r2SCAN+U+rVV10 gives Sr4MgCrO4(CO3)2 [C2] a ΔHf of -2.62 eV/atom.
DFT (r2SCAN) gives nickel titanium austenite a ΔHf of -0.33 eV/atom. Measurements on it find a formation enthalpy of -15.9 kcal/mol, or -0.345 eV/atom (CsCl type, 298 K).
DFT (r2SCAN) predicts that TiNiSi-type YPdAl has a ΔHf of -0.92 eV/atom.
DFT-PBEsol predicts that K4BrF3 [Pm-3m] has a ΔHf of -2.34 eV/atom.
DFT (r2SCAN) gives Cs3AgNiO3 [I4mm] a ΔHf of -1.07 eV/atom.
r2SCAN+rVV10 gives K3LaBi2 [I-42d, #122] a ΔHf of -0.68 eV/atom.
DFT-PBE gives Cd2AuGaO4 [P-3m1, #164] a ΔHf of -0.90 eV/atom.
HSEsol gives Cs2Hg6S7 [P42nm] a ΔHf of -0.48 eV/atom.
DFT (r2SCAN) gives BiHg2Hf4N3 [P-6m2, #187] a ΔHf of -1.06 eV/atom.
HSEsol predicts that magnesium gallium selenide [I-4, #82] has a ΔHf of -0.92 eV/atom.
DFT-PBEsol predicts that TiMoCu2 [P4mm, #99] has a ΔHf of 0.09 eV/atom.
DFT (r2SCAN) predicts that W2MnB2 [P4/mbm, #127] has a ΔHf of -0.43 eV/atom.
DFT (r2SCAN) predicts that LiSiAsS [P3m1, #156] has a ΔHf of -0.78 eV/atom.
hybrid DFT (HSE06) gives K2PtO2 [Immm, #71] a ΔHf of -1.07 eV/atom.
DFT (r2SCAN) gives TaVRe2 [Fm-3m, #225] a ΔHf of -0.41 eV/atom.
DFT (r2SCAN) predicts that beta-digallium triselenide has a ΔHf of -0.70 eV/atom. In the lab, Ga2Se3 (phase not stated) shows a formation enthalpy of -406 kJ/mol.
DFT (r2SCAN) predicts that LaAuO2 [R-3m, #166] has a ΔHf of -2.37 eV/atom.
PET-MAD-S 1.6 (machine-learned potential) gives K2PdCl4 [P4/mmm] a ΔHf of -1.64 eV/atom. In experiments on it, the formation enthalpy is -1095 kJ/mol, or -1.621 eV/atom (298 K).
DFT-PBE predicts that ScTeCl [Pmmn] has a ΔHf of -1.62 eV/atom.
LAK gives Li2ZnSi [F-43m] a ΔHf of -0.23 eV/atom.
r2SCAN+U gives potassium hexafluoronickelate(III) [I4/mmm, #139] a ΔHf of -2.62 eV/atom.
r2SCAN+U predicts that Rb2FeTiO4 [Cmc21, #36] has a ΔHf of -2.31 eV/atom.
DFT (r2SCAN) predicts that alpha-cesium perrhenate has a ΔHf of -2.05 eV/atom. Experimentally, CsReO4 (Pnma) has a formation enthalpy of -1076 kJ/mol (298 K).
DFT (r2SCAN) predicts that Mn8Al3B6 [Cmmm] has a ΔHf of -0.39 eV/atom.